First-principles data

Ga₄InZn₃Sr₂ [P4̄m2, #115] / r²SCAN / plasma frequency ωp: 5.32 eV / square root of the mean-square Fermi velocity: 8.63 ×10⁵ m/s / product of electrical resistivity ρ and carrier mean free path λ: 15.5 ×10⁻¹⁶ Ω m² / plasma frequency along the direction where it is lowest: 4.43 eV / highest plasma frequency ωp in any direction: 5.71 eV / ρλ product along the best axis: 13.7 ×10⁻¹⁶ Ω m²
La₆Sb₃Te₂Se [C2/m, #12] / r²SCAN+rVV10 / plasma frequency ωp: 3.43 eV / square root of the mean-square Fermi velocity: 5.97 ×10⁵ m/s / product of electrical resistivity ρ and carrier mean free path λ: 26.1 ×10⁻¹⁶ Ω m² / plasma frequency along the direction where it is lowest: 3.22 eV / highest plasma frequency ωp in any direction: 3.75 eV / ρλ product along the best axis: 22.9 ×10⁻¹⁶ Ω m²
Ga₂CuCr [P4/mmm, #123] / r²SCAN / plasma frequency ωp: 4.25 eV / square root of the mean-square Fermi velocity: 5.37 ×10⁵ m/s / product of electrical resistivity ρ and carrier mean free path λ: 15.8 ×10⁻¹⁶ Ω m² / plasma frequency along the direction where it is lowest: 4.06 eV / highest plasma frequency ωp in any direction: 4.34 eV / ρλ product along the best axis: 15.2 ×10⁻¹⁶ Ω m²
NiFeNb₆ [I4/mmm, #139] / r²SCAN / plasma frequency ωp: 4.11 eV / square root of the mean-square Fermi velocity: 3.60 ×10⁵ m/s / product of electrical resistivity ρ and carrier mean free path λ: 11.8 ×10⁻¹⁶ Ω m² / plasma frequency along the direction where it is lowest: 3.48 eV / highest plasma frequency ωp in any direction: 4.39 eV / ρλ product along the best axis: 10.7 ×10⁻¹⁶ Ω m²
Hf3Ag2In3 [Immm] / r²SCAN / plasma frequency ωp: 3.61 eV / square root of the mean-square Fermi velocity: 5.07 ×10⁵ m/s / product of electrical resistivity ρ and carrier mean free path λ: 20.2 ×10⁻¹⁶ Ω m² / plasma frequency along the direction where it is lowest: 2.72 eV / highest plasma frequency ωp in any direction: 4.41 eV / ρλ product along the best axis: 14.4 ×10⁻¹⁶ Ω m²
Sc2MgAl [P4/mmm] / r²SCAN / plasma frequency ωp: 4.07 eV / square root of the mean-square Fermi velocity: 4.42 ×10⁵ m/s / product of electrical resistivity ρ and carrier mean free path λ: 13.7 ×10⁻¹⁶ Ω m² / plasma frequency along the direction where it is lowest: 4.01 eV / highest plasma frequency ωp in any direction: 4.17 eV / ρλ product along the best axis: 13.2 ×10⁻¹⁶ Ω m²
RuY₂Ge₂ [C2/m, #12] / r²SCAN / plasma frequency ωp: 1.98 eV / square root of the mean-square Fermi velocity: 2.52 ×10⁵ m/s / product of electrical resistivity ρ and carrier mean free path λ: 35.1 ×10⁻¹⁶ Ω m² / plasma frequency along the direction where it is lowest: 1.65 eV / highest plasma frequency ωp in any direction: 2.24 eV / ρλ product along the best axis: 27.0 ×10⁻¹⁶ Ω m²
SnEu₂LaN [P4/mmm, #123] / r²SCAN+rVV10 / plasma frequency ωp: 0.96 eV / square root of the mean-square Fermi velocity: 1.26 ×10⁵ m/s / product of electrical resistivity ρ and carrier mean free path λ: 96.9 ×10⁻¹⁶ Ω m² / plasma frequency along the direction where it is lowest: 0.81 eV / highest plasma frequency ωp in any direction: 1.02 eV / ρλ product along the best axis: 87.8 ×10⁻¹⁶ Ω m²